formula	space group	theory	remark	net moment per formula unit [μB]
Cs2InRhTe2Se2	R-3m	r2SCAN+rVV10	-	0.00
lacunar spinel GaTi4S8	-	r²SCAN	-	0.00
Y3BiO4Cl4	Pmm2	r2SCAN+rVV10	-	0.00
KMnZr2F11	P-1	r²SCAN	another spin order may be lower	5.00